When BaLaMg$_{2}$Sn$_{2}$ (P$\bar{3}$m1, no. 164) is calculated with r2SCAN, the hull distance is 64 meV atom⁻¹, the cohesive energy (E$_{coh}$) is 3.29 eV atom⁻¹, the N(E$_{F}$) is 0.51 per eV per atom, the bare Sommerfeld coefficient is 7.20 mJ/(mol K²), the ρ is 4.98 g cm⁻³ and the E$_{form}$ (SOC) is -0.640 eV atom⁻¹.

When Sr$_{2}$CdRuO$_{6}$ (C2/m, no. 12) is calculated with r2SCAN, the hull distance is 21 meV atom⁻¹, the cohesive energy (E$_{coh}$) is 4.78 eV atom⁻¹, the N(E$_{F}$) is 0.56 per eV per atom, the bare Sommerfeld coefficient is 13.2 mJ/(mol K²) and the ρ is 5.99 g cm⁻³.

We ran r2SCAN+rVV10 on Au$_{2}$I$_{6}$Br (P$\bar{1}$, no. 2) and found that its hull distance is 58 meV atom⁻¹, its cohesive energy (E$_{coh}$) is 1.99 eV atom⁻¹, its N(E$_{F}$) is 0.43 per eV per atom, its bare Sommerfeld coefficient is 9.18 mJ/(mol K²), its ρ is 6.15 g cm⁻³ and its E$_{form}$ (SOC) is 0.001 eV atom⁻¹.

We ran r2SCAN on Hf$_{6}$RuSi$_{2}$ (P$\bar{6}$2m, no. 189) and found that its hull distance is 161 meV atom⁻¹, its cohesive energy (E$_{coh}$) is 6.54 eV atom⁻¹, its N(E$_{F}$) is 1.00 per eV per atom, its bare Sommerfeld coefficient is 21.24 mJ/(mol K²), its ρ is 11.94 g cm⁻³ and its E$_{form}$ (SOC) is -0.562 eV atom⁻¹.